| compound | space group | method | result |
|---|---|---|---|
| EuFeCoP$_{2}$ | No. 119 | MACE-MPA-0 (machine-learned potential) | cell volume V (10 atoms) 147.8 Å³; volume per atom 14.78 Å³ |
| ScAuAl | No. 62 | r²SCAN | cell volume V (12 atoms) 221.6 Å³ |
| LiZnP | P63mc | r²SCAN | cell volume V (6 atoms) 89.59 Å³ |
| TiNbAs | No. 62 | r²SCAN | cell volume V 200.3 Å³; number of atoms in the cell 12 |
| Th2ZrS6 | P-62m | r2SCAN+rVV10 | cell volume V (9 atoms) 185.5 Å³ |
| Co$_{2}$(SeO$_{3}$)(TeO$_{3}$) | No. 146 | r2SCAN+U+rVV10 | cell volume V (hexagonal axes, 30 atoms) 413.1 Å³ |
| LaYSiN2O2 | P3m1 | SevenNet-0 (machine-learned potential) | cell volume V (Z = 1) 118.4 Å³; volume per atom 16.92 Å³ |
| LiAuF$_{2}$ | No. 166 | r2SCAN50 | cell volume V (hexagonal axes) 144.1 Å³; number of atoms in the cell 12; volume per atom 12.01 Å³ |
| CdGeO$_{3}$ ilmenite | No. 148 | r²SCAN | cell volume V (hexagonal axes) 339.6 Å³; number of formula units Z 6 |
| ScBi$_{3}$O$_{6}$ | No. 164 | GGA-PBE | cell volume V 165.4 Å³; number of formula units Z 1; volume per atom 16.54 Å³ |
| HfWAl | P-6m2 | GGA-PBE | cell volume V 53.72 Å³; number of atoms in the cell 3 |
| IrB | No. 129 | r²SCAN | cell volume V 42.72 Å³; number of atoms in the cell 4; volume per atom 10.68 Å³ |
| CdAlAsSe | No. 160 | HSE12 | cell volume V (hexagonal axes, Z = 3) 303.3 Å³ |
| Li$_{2}$TiCrSe$_{4}$ | No. 10 | MACE-MPA-0 (machine-learned potential) | cell volume V 152.2 Å³; number of atoms in the cell 8; volume per atom 19.02 Å³ |
| ScAuSi | No. 187 | r²SCAN | cell volume V 106.0 Å³; number of atoms in the cell 6 |
| Ga$_{5}$AlAs$_{6}$ | No. 157 | LDA | cell volume V 266.6 Å³; number of formula units Z 1 |